Calculated properties

1. Mg<sub>2</sub>CsI<sub>5</sub> (space group C2): PET-OMat-S (machine-learned potential) unit cell volume (16 atoms) 793.1 Å³
2. PdGeS<sub>4</sub> (space group C2/m): rVV10 unit cell volume 237.1 Å³, number of formula units Z 2
3. ordered Al<sub>0.5</sub>In<sub>0.5</sub>N (space group P2<sub>1</sub>/m): r2SCAN+D3(BJ) unit cell volume 128.0 Å³, number of atoms in the cell 8, volume per atom 16.00 Å³
4. Ga<sub>6</sub>Ni<sub>4</sub>Nd (space group P-6m2): r2SCAN unit cell volume (Z = 1) 162.4 Å³